Simulation summary

- CsCl-type CoAl: PBEsol+DMFT electronic specific heat coefficient C_el/T 2.094 mJ/(mol K²)
- Ta2VNi in #123: PBEsol+DMFT electronic specific heat coefficient C_el/T 11.440 mJ/(mol K²)
- BaTaRhO6 in #149, (11-20) facet, 7.9 Å film: PBEsol+DMFT electronic specific heat coefficient C_el/T 27.234 mJ/(mol K²)
- YMoB4 in P6/mmm: PBEsol+DMFT electronic specific heat coefficient C_el/T 4.236 mJ/(mol K²)
- SrPdSb, (11-20) film, about 9 Å thick (on the ordered crystal's own axes): PBEsol+DMFT electronic specific heat coefficient C_el/T 5.484 mJ/(mol K²)
- Rh2Co3 in #139: PBEsol+DMFT electronic specific heat coefficient C_el/T 62.05 mJ/(mol K²)
- Co3NiAl2 in #8, -0.8% biaxial strain in the (100) plane: PBEsol+DMFT electronic specific heat coefficient C_el/T 41.718 mJ/(mol K²)
- BaVNiP2 in #119, +0.8% biaxial strain in the (110) plane: PBEsol+DMFT electronic specific heat coefficient C_el/T 29.135 mJ/(mol K²)
- TiTa2SiC4 in #156: PBEsol+DMFT electronic specific heat coefficient C_el/T 3.968 mJ/(mol K²)
- ScNiRh2B2 in #66: PBEsol+DMFT electronic specific heat coefficient C_el/T 4.896 mJ/(mol K²)
- Fe2HfSi2 in #57, (010) facet, 3.5 Å film: PBEsol+DMFT electronic specific heat coefficient C_el/T 29.725 mJ/(mol K²)
- CaRuCoSi2 in #119: PBEsol+DMFT electronic specific heat coefficient C_el/T 7.685 mJ/(mol K²)
- V2GeO in #160: PBEsol+DMFT electronic specific heat coefficient C_el/T 12.928 mJ/(mol K²)
- IrRh4, slab cut parallel to the (110) plane, about 8 Å thick ({210} on the underlying cubic axes): PBEsol+DMFT electronic specific heat coefficient C_el/T 18.615 mJ/(mol K²)
- IrCo in #164, (10-10) facet, 4.6 Å film: PBEsol+DMFT electronic specific heat coefficient C_el/T 25.40 mJ/(mol K²)
- Hf8FeCoZn2 in #139: PBEsol+DMFT electronic specific heat coefficient C_el/T 31.33 mJ/(mol K²)
- Ta2VN3 in #8, on the lattice of Ta2NbN3: PBEsol+DMFT electronic specific heat coefficient C_el/T 1.002 mJ/(mol K²)
- Ti4CuGa in #97: PBEsol+DMFT electronic specific heat coefficient C_el/T 26.364 mJ/(mol K²)
- Nb2NiAl3 in R-3m: PBEsol+DMFT electronic specific heat coefficient C_el/T 9.324 mJ/(mol K²)
- Pd2Ni in #12: PBEsol+DMFT electronic specific heat coefficient C_el/T 34.86 mJ/(mol K²)
- Fe3NiSi4 in #146, at 5 GPa: PBEsol+DMFT electronic specific heat coefficient C_el/T 33.488 mJ/(mol K²)
- MoPt2Cu in #123: PBEsol+DMFT electronic specific heat coefficient C_el/T 5.588 mJ/(mol K²)
- NiIn2 in I4/mcm: PBEsol+DMFT electronic specific heat coefficient C_el/T 3.195 mJ/(mol K²)
- V3S2 in #139: PBEsol+DMFT electronic specific heat coefficient C_el/T 10.175 mJ/(mol K²)